Task: estimate the PET-MAD-S 1.6 (machine-learned potential) result for MgRuIn (space group Amm2).
Answer: softest optical mode frequency at q = 0 (negative if unstable) 66.19 1/cm

Q: What does SevenNet-0 (machine-learned potential) give for Mg2ScSbO6 (space group R3)?
A: The softest optical mode frequency at q = 0 (negative if unstable) is 195.5 1/cm.

Task: estimate the rev-vdW-DF2 result for Li2TiCl6 (space group R-3) (on the lattice of Li2HfCl6).
Answer: softest optical mode frequency at q = 0 (negative if unstable) 83.24 1/cm

Task: estimate the DFT-PBEsol result for In2Ga2AlAs5 (space group R3m).
Answer: softest optical mode frequency at q = 0 (negative if unstable) 33.76 1/cm

Q: What does DFT-PBEsol give for Zn4NiAu (space group P4/mmm)?
A: The softest optical mode frequency at q = 0 (negative if unstable) is 75.92 1/cm.

Task: estimate the DFT-r2SCAN result for MgTaCu2 (space group Pmmm).
Answer: softest optical mode frequency at q = 0 (negative if unstable) 138.5 1/cm

Task: estimate the Stillinger-Weber (force field) result for CdZn3Se3Te (space group Cm) (-3% uniaxial strain along [001]).
Answer: softest optical mode frequency at q = 0 (negative if unstable) 70.75 1/cm

Q: What does DFT-r2SCAN give for La6Cu2SiGeSe14 (space group P3) (-2.4% uniaxial strain along [1-100])?
A: The softest optical mode frequency at q = 0 (negative if unstable) is 41.00 1/cm.

Task: estimate the rVV10 result for tetragonal CHN (space group I4mm) (at 3 GPa).
Answer: softest optical mode frequency at q = 0 (negative if unstable) 277.3 1/cm

Task: estimate the HSE06+D3 result for AlSCl (space group P21/m).
Answer: softest optical mode frequency at q = 0 (negative if unstable) 63.17 1/cm

Task: estimate the DFT-r2SCAN result for Na3Ag2AuF6 (space group C2/m).
Answer: softest optical mode frequency at q = 0 (negative if unstable) 43.11 1/cm, mean electronic dielectric constant ε∞ 3.215 and long-wavelength refractive index n∞ averaged over polarisation directions 1.793

Task: estimate the PET-OMat-S (machine-learned potential) result for Mg2FeCu3 (space group R-3m) (remark: not the ground state).
Answer: softest optical mode frequency at q = 0 (negative if unstable) 108.1 1/cm

Task: estimate the r2SCAN+D3(BJ)-ATM result for RbBrF6 (space group R-3m).
Answer: softest optical mode frequency at q = 0 (negative if unstable) -43.28 1/cm, mean electronic dielectric constant ε∞ 2.369, long-wavelength refractive index n∞ averaged over polarisation directions 1.539 and ne − no 0.032

Q: What does PET-MAD-S 1.6 (machine-learned potential) give for LuTaS4 (space group C2/c) (+0.5% uniaxial strain along [001])?
A: The softest optical mode frequency at q = 0 (negative if unstable) is 69.18 1/cm.

Task: estimate the DFT-PBEsol result for HgZn4Te5 (space group I-4m2) (at 4 GPa).
Answer: softest optical mode frequency at q = 0 (negative if unstable) 17.01 1/cm

Q: What does DFT-HSE06 give for CaLaCuGa (space group F-43m)?
A: The softest optical mode frequency at q = 0 (negative if unstable) is 70.52 1/cm.

Task: estimate the DFT-PBEsol result for ScWO4 (space group Cmmm).
Answer: softest optical mode frequency at q = 0 (negative if unstable) 115.0 1/cm

Q: What does DFT (LDA) give for wurtzite InSb (space group P63mc) (+1.5% uniaxial strain along [0001], other dimensions held)?
A: The softest optical mode frequency at q = 0 (negative if unstable) is 31.92 1/cm.

Task: estimate the DFT-PBEsol result for Hg3ZnSeTe3 (space group Cm).
Answer: softest optical mode frequency at q = 0 (negative if unstable) 17.44 1/cm

Task: estimate the DFT (LDA) result for RuPt (space group P4/mmm).
Answer: softest optical mode frequency at q = 0 (negative if unstable) 164.1 1/cm

Q: What does DFT-PBEsol give for VCr2 (space group Fd-3m)?
A: The softest optical mode frequency at q = 0 (negative if unstable) is 210.4 1/cm.

Task: estimate the HSE12s result for ZrTiGe (space group I4/mmm).
Answer: softest optical mode frequency at q = 0 (negative if unstable) 119.9 1/cm

Q: What does DFT-PBEsol give for Sn5Ge2Si3 (space group R3m)?
A: The softest optical mode frequency at q = 0 (negative if unstable) is 26.89 1/cm.

Q: What does GAM give for CuAlS2 (space group P63/mmc) (+2.4% uniaxial strain along [11-20], other dimensions held)?
A: The softest optical mode frequency at q = 0 (negative if unstable) is 28.06 1/cm, the mean electronic dielectric constant ε∞ is 6.042 and the long-wavelength refractive index n∞ averaged over polarisation directions is 2.458.
In the lab, unstrained CuAlS2 (chalcopyrite, I-42d) shows a refractive index of 2.4.

Task: estimate the PET-OMAD-S (machine-learned potential) result for VTiSiC3 (space group P3m1) (+3.6% shear strain between [11-20] and [1-100]).
Answer: softest optical mode frequency at q = 0 (negative if unstable) 113.5 1/cm

Q: What does DFT-PBEsol give for Sc4Au3In (space group R-3m)?
A: The softest optical mode frequency at q = 0 (negative if unstable) is 24.53 1/cm.

Task: estimate the SevenNet-0 (machine-learned potential) result for Zr2AuZn (space group P4/mmm).
Answer: softest optical mode frequency at q = 0 (negative if unstable) 80.53 1/cm

Task: estimate the DFT-PBEsol result for Al3AsSb2 (space group I-4m2) (-3% uniaxial strain along [001]).
Answer: softest optical mode frequency at q = 0 (negative if unstable) 57.82 1/cm, Tr(κL)/3 at 300 K 26.88 W/m·K, in-plane (⊥ c) lattice thermal conductivity at 300 K 30.00 W/m·K and direction-averaged lattice contribution to the thermal conductivity at 300 K with every element isotopically pure 27.32 W/m·K

Task: estimate the DFT-PBEsol result for NbAu5 (space group Cmmm) (-0.8% uniaxial strain along [001]).
Answer: softest optical mode frequency at q = 0 (negative if unstable) 59.64 1/cm

Q: What does DFT-PBEsol give for Y2RuSi (space group P4/mmm)?
A: The softest optical mode frequency at q = 0 (negative if unstable) is 107.6 1/cm.

Q: What does DFT-HSE06 give for BaSr2Ga (space group P4/mmm)?
A: The softest optical mode frequency at q = 0 (negative if unstable) is 37.72 1/cm.

Q: What does r2SCAN+D3(BJ) give for 3R-NbSe2 (space group R3m) (+1% biaxial strain in the (0001) plane)?
A: The softest optical mode frequency at q = 0 (negative if unstable) is 132.2 1/cm.